Calculated properties

crystal, space group, method, result
C22H32N8O10PtS4, P-1, r²SCAN+rVV10, nearest neighbours (Pt–S) 2.32 Å
HfNb2Mo, F-43m, r²SCAN, volume 18.1 Å³/atom